When Pt4NbW3 in #139 is calculated with PET-MAD-S 1.6 (machine-learned potential), the lowest zone-center optical phonon frequency (negative if imaginary) is 16.47 cm⁻¹. We ran DFT (r2SCAN) on ScNbCo4 in #216 ((110) plane strained biaxially by -1%) and found that its lowest zone-center optical phonon frequency (negative if imaginary) is 84.17 cm⁻¹. We ran PET-MAD-S 1.6 (machine-learned potential) on Ba2PbSnSe3S in #6 (using the Ba2CaSnSe3S cell parameters) and found that its lowest zone-center optical phonon frequency (negative if imaginary) is 20.62 cm⁻¹. We ran hybrid DFT (HSE06) on Y2SnS4 in C2/m and found that its lowest zone-center optical phonon frequency (negative if imaginary) is 26.50 cm⁻¹. We ran DFT (r2SCAN) on Ti3Ag4 in I4/mmm and found that its lowest zone-center optical phonon frequency (negative if imaginary) is 85.25 cm⁻¹. When Pt2Al in #36 (using the Ni2Al cell parameters) is calculated with DFT (r2SCAN), the lowest zone-center optical phonon frequency (negative if imaginary) is 94.91 cm⁻¹. When PdAgO2 in #47 ((001) plane strained biaxially by +1%) is calculated with BEEF-vdW, the lowest zone-center optical phonon frequency (negative if imaginary) is 104.9 cm⁻¹. We ran PET-OMat-S (machine-learned potential) on MgO in P42/mnm and found that its lowest zone-center optical phonon frequency (negative if imaginary) is 101.9 cm⁻¹. We ran DFT (r2SCAN) on ordered Ta0.5Nb0.5PtPd4 in #12 (under uniaxial strain of +1.5% in the [100] direction) and found that its lowest zone-center optical phonon frequency (negative if imaginary) is 56.10 cm⁻¹. We ran vdW-DF2 on Al3Ge in #221 and found that its lowest zone-center optical phonon frequency (negative if imaginary) is -60.00 cm⁻¹. When In3AlAsP3 in Pmm2 is calculated with DFT (PBEsol), the lowest zone-center optical phonon frequency (negative if imaginary) is 61.29 cm⁻¹. We ran DFT-LDA on PbCdSe2 in #160 (using the PbHgSe2 cell parameters) and found that its lowest zone-center optical phonon frequency (negative if imaginary) is 25.41 cm⁻¹. We ran DFT (PBEsol) on D019 MoIr3 (+2.4% biaxial strain parallel to (11-20), zero out-of-plane strain) and found that its lowest zone-center optical phonon frequency (negative if imaginary) is 94.79 cm⁻¹. When Ta4Pd in #69 is calculated with PET-OMAD-S (machine-learned potential), the lowest zone-center optical phonon frequency (negative if imaginary) is 41.84 cm⁻¹. When ordered In0.5Ga0.5N in #156 is calculated with DFT (r2SCAN), the lowest zone-center optical phonon frequency (negative if imaginary) is 107.8 cm⁻¹, the κl,avg (300 K) is 82.45 W/(m·K), the in-plane (⊥ c) lattice thermal conductivity at 300 K is 89.61 W/(m·K), the c-axis κ_lat at 300 K is 68.14 W/(m·K) and the average κL at 300 K (isotopically pure) is 86.31 W/(m·K). We ran DFT (PBEsol) on NbAs2 (niobium diarsenide) in #12 ((001) plane strained biaxially by +1.5%) and found that its lowest zone-center optical phonon frequency (negative if imaginary) is 130.3 cm⁻¹. When ScMoN3 in #40 ((100) plane strained biaxially by +4.5%) is calculated with MACE-MPA-0 (machine-learned potential), the lowest zone-center optical phonon frequency (negative if imaginary) is -92.59 cm⁻¹. When FeB2 (iron diboride) in #191 is calculated with DFT-LDA, the lowest zone-center optical phonon frequency (negative if imaginary) is 317.0 cm⁻¹. When Cd5SSe4 in I-4 is calculated with DFT (r2SCAN), the lowest zone-center optical phonon frequency (negative if imaginary) is 47.82 cm⁻¹, the κl,avg (300 K) is 8.048 W/(m·K), the in-plane (⊥ c) lattice thermal conductivity at 300 K is 8.257 W/(m·K), the c-axis κ_lat at 300 K is 7.630 W/(m·K) and the average κL at 300 K (isotopically pure) is 8.267 W/(m·K). We ran DFT (r2SCAN) on Ga2BiAs in P-4m2 and found that its lowest zone-center optical phonon frequency (negative if imaginary) is 59.67 cm⁻¹, its κl,avg (300 K) is 13.57 W/(m·K), its in-plane (⊥ c) lattice thermal conductivity at 300 K is 14.50 W/(m·K), its c-axis κ_lat at 300 K is 11.72 W/(m·K) and its average κL at 300 K (isotopically pure) is 13.71 W/(m·K). When Ir2PtNi in I-4m2 (on the lattice of Ir2CoNi) is calculated with DFT (r2SCAN), the lowest zone-center optical phonon frequency (negative if imaginary) is 163.4 cm⁻¹. We ran DFT (PBEsol) on Ti2Mo2Ru in #139 and found that its lowest zone-center optical phonon frequency (negative if imaginary) is 127.1 cm⁻¹. We ran DFT (r2SCAN) on Sc2S3 in R-3 and found that its lowest zone-center optical phonon frequency (negative if imaginary) is 131.4 cm⁻¹, its κl,avg (300 K) is 5.879 W/(m·K), its in-plane (⊥ c) lattice thermal conductivity at 300 K is 6.583 W/(m·K), its c-axis κ_lat at 300 K is 4.472 W/(m·K) and its average κL at 300 K (isotopically pure) is 5.896 W/(m·K). When Zr2AgAl in Pmm2 is calculated with PET-MAD-S 1.6 (machine-learned potential) (remark: doubtful: it relaxed to a cell whose proportions differ from the given one's by over 8%), the lowest zone-center optical phonon frequency (negative if imaginary) is 34.82 cm⁻¹. When Ni2CuAl4 in #139 is calculated with SevenNet-l3i5 (machine-learned potential), the lowest zone-center optical phonon frequency (negative if imaginary) is 67.28 cm⁻¹. When PdSe2Br6 in P-1 (at 4 GPa) is calculated with PET-MAD-S 1.6+D3(BJ) (machine-learned potential), the lowest zone-center optical phonon frequency (negative if imaginary) is 51.43 cm⁻¹. We ran DFT (r2SCAN) on CsInW2O8 in #164 ((10-10) plane strained biaxially by -3%) and found that its lowest zone-center optical phonon frequency (negative if imaginary) is -54.93 cm⁻¹, its direction-averaged optical dielectric constant is 2.770 and its long-wavelength refractive index n∞ averaged over polarisation directions is 1.664. When BaAuGa3 in #107 is calculated with DFT (PBEsol), the lowest zone-center optical phonon frequency (negative if imaginary) is 67.23 cm⁻¹. We ran PET-OMat-S (machine-learned potential) on Zr3CoNi2Al3 in P-62m and found that its lowest zone-center optical phonon frequency (negative if imaginary) is 126.7 cm⁻¹. When ordered CsYMg0.5Cd0.5Se3 in #38 (using the Cs2Y2MgZnSe6 cell parameters) is calculated with DFT (r2SCAN), the lowest zone-center optical phonon frequency (negative if imaginary) is 38.00 cm⁻¹, the direction-averaged optical dielectric constant is 4.791 and the long-wavelength refractive index n∞ averaged over polarisation directions is 2.189. We ran r2SCAN+D3(BJ) on ordered TlGaSe1.5Te0.5 in #160 ((0001) plane strained biaxially by +2.4%) and found that its lowest zone-center optical phonon frequency (negative if imaginary) is 17.47 cm⁻¹. We ran DFT (PBEsol) on BaLaPd2P2 in #164 (at 6 GPa) and found that its lowest zone-center optical phonon frequency (negative if imaginary) is 79.17 cm⁻¹.